DFT results

## Hf3ZrO8 (P-1), neutral Zr vacancy, Zr-rich
DFT (r2SCAN) results
net moment change: 0.0 μB

## Au4Ga2ScTi (#123)
DFT (r2SCAN) results
Bader volume averaged over Sc sites: 10.3 Å3
Bader volume averaged over Ti sites: 10.1 Å3
Bader volume averaged over Au sites: 22.1 Å3
Bader volume averaged over Ga sites: 14.1 Å3

## PRhSb (#14), silicon substitutional on phosphorus
r²SCAN with HSE06 band edges results
(0/-1) charge transition level above the VBM: 0.01 eV
(0/-1) charge transition level below the CBM: 0.73 eV

## BiS2Tl (#166), bismuth vacancy, in the growth limit that most favours this defect
r²SCAN+rVV10 with HSE06 band edges results
remark: further charges may be stable
formation energy with the Fermi level at midgap: 0.49 eV

## Bi3Cl7Te (#156)
hybrid DFT (HSE06) results
calculated smallest direct band-gap energy Eg,dir: 3.44 eV
calculated band gap in the presence of spin-orbit coupling: 2.08 eV
calculated direct gap Eg,dir with spin-orbit coupling included: 2.50 eV

## B2 CoTi
DFT (PBEsol) results
volume: 12.7 A^3/atom

## Cu3O12PrScTc3 (#13)
r²SCAN+U+rVV10 results
ρ: 6.64 g/cc
ΔE vs. competing phases: -22 meV/atom

## K2MnTe2 (Ibam), at 300 K
r²SCAN+rVV10 results
force from third-order IFCs as % of that from second-order IFCs at classical thermal displacements: 26
4ph percentage of the scattering rate of heat-carrying modes: 13
tunnelling contribution as a percentage of thermal conductivity: 8

## SrCa2F7 (C2/m)
DFT (r2SCAN) results
K/μ: 2.59
compressional wave velocity: 5.63 km/s
shear wave velocity: 2.85 km/s
average sound velocity: 3.19 km/s
Debye characteristic temperature: 388 K
minimum phonon thermal conductivity: 1.1 W/mK

## corundum-type Mg4Ta2O9 (P-3c1), Mg vacancy, site 4d at 1/3 2/3 0.02
r²SCAN with HSE06 band edges results
emission linewidth at 300 K for electron capture by the -1 charge state: 0.75 eV

## ClCu3I2 (#44)
r²SCAN+rVV10 shifted to the HSE06 gap results
n∞: 2.24
high-frequency dielectric constant ε∞: 5.01
refractive index n (λ = 589 nm): 2.35
Δn (long-wavelength limit): 0.010
birefringence value (Δn) at λ = 589 nm: 0.011
energy at which direct absorption first reaches 1 per micrometre: 2.55 eV

## AgInO8S2 (#12)
DFT (r2SCAN) results
stiffness coefficient c46: 4.7 GPa